DFT results

HSE06 gives Na2Bi2HfTi2O10 in P21/c a calculated Eg (direct) of 4.02 eV.